DFT results

Formula  Space group  System  Functional  Remark  Energy relative to the zinc blende structure [meV/atom]
rock-salt ZnS  Fm-3m  -  PW91  -  234.4
hexagonal ZnSe  -  -  TPSS  doubtful: it includes the strain energy of another functional's geometry  2.43
B1 N1  P6_3/mmc, no. 194  -  GFN1-xTB (tight binding)  -  1980
6H-SiC  P63mc  started as P63mc (form 2)  WC  doubtful: it includes the strain energy of another functional's geometry  -0.90